Simulation summary

BTaW (space group Cmcm)
functional: r2SCAN
ΔH_f: -0.59 eV per atom

HfSeTe (space group C2/m), neutral H interstitial, 36-atom cell, from the pure elements
functional: r2SCAN+D3(BJ)
E_form: 1.05 eV

K2Te3 (space group Pnma)
functional: r2SCAN+rVV10 shifted to the HSE06 gap
calculated optical absorption onset relative to E_g: 0.54 eV
direct absorption onset at α = 10 μm⁻¹: 1.94 eV
ideal PCE at 0.5 μm absorber thickness (direct transitions only): 17.9 %

Cu9O2(PO4)4(OH)2 (space group P-1)
functional: r2SCAN+U
largest sphere-integrated spin magnetisation: 0.73 Bohr magnetons

CsS4SiY (space group P21)
functional: r2SCAN+rVV10
average electron effective mass: 1.40 mₑ

Mo4S2Se5Te (space group Pm), vanadium-on-Mo substitution (next to 2 S, 3 Se and 1 Te), 1 in every 16 substituted
functional: GAM
calculated widest DOS gap near the Fermi level E_F: 0.526 eV
calculated energy gap between occupied and unoccupied states: 0.000 eV

As4CdIn2Si (space group I-42m)
functional: r2SCAN
theoretical density: 5.31 g/cm3
formation energy with respect to competing phases: 5 meV per atom
cohesive energy: 3.04 eV per atom

MgNiBeSn (space group F-43m)
functional: r2SCAN
magnetic moment: 0.00 μB per atom

Br5Cs2P (space group I4mm)
functional: r2SCAN+rVV10
distance to the convex hull: 36 meV per atom
cohesive energy: 2.78 eV per atom
theoretical density: 3.88 g/cm3

Ag2MgSiTe4 (space group I-4), temperature: 600, bands: hse06, carriers: electrons, doping: 19
functional: perturbation theory (r2SCAN)
high-frequency dielectric constant used as input to AMSET: 7.9

Sr2ZnAs2 (space group Ibam)
functional: r2SCAN+rVV10 and r2SCAN
electron Fröhlich coupling constant: 1.13
electron polaron binding energy E_p: 28 meV
polaron mass for electrons: 0.74 mₑ
Fröhlich electron-phonon coupling parameter for holes: 1.03
binding energy of the hole polaron: 25 meV
averaged LO-phonon energy E_LO: 24 meV

Cd5S2Se3 (space group I4/mmm), -3.6% uniaxial strain along [001], other dimensions held
functional: PBEsol
density of states within about 0.2 eV of the Fermi energy: 0.247 states/eV per atom
energy difference ΔE with respect to the unstrained lattice: 14.19 meV per atom
applied uniaxial stress (σ > 0 for tension): -5.961 GPa